Calculations on Pd3Cu2Sb (Cmmm) with DFT (PBEsol) yield a volume of 14.5 Å^3/atom.

Calculations on Hf4Cr2IrRh (P4/mmm) with DFT-LDA (remark: doubtful: it includes the strain energy of another functional's geometry) yield a ΔH_f of -0.44 eV/atom.

With r2SCAN meta-GGA, we obtain for Ca5Au (Pnma) a mean atoms-in-molecules (AIM) basin volume for Ca of 27.6 Å³ and a mean atoms-in-molecules (AIM) basin volume for Au of 68.2 Å³.

Calculations on Cl at the O position (Cl_O) in CH10AlFN2O6P2 (Cmcm) (on the 8g position, fractional coordinates 0.17, 0.61, 0.25) with r²SCAN+rVV10 with HSE06 band edges yield a (−/+) CTL above the VBM of 4.39 eV and a (−/+) CTL below the CBM of 2.95 eV.